[r²SCANh] MnTcO3 (R-3, No. 148): volume of the unit cell (hexagonal axes, 30 atoms) = 335.7 Å³, volume per atom = 11.19 Å³
[r2SCAN] Rh4CuNi3Al4 (Amm2, No. 38): unit-cell volume = 363.0 Å³, number of formula units Z = 2, volume per atom = 15.13 Å³
[PBEsol] GaP (P-6m2, No. 187): unit cell volume (2 atoms) = 34.19 Å³
[SevenNet-0 (machine-learned potential)] MnPd2 (C2/m, No. 12) (remark: not the ground state): unit cell volume (Z = 4) = 183.1 Å³